compound  symmetry  functional  conduction-band effective mass [m₀]
RbRuHCl6  P-1  r²SCAN+rVV10  8.90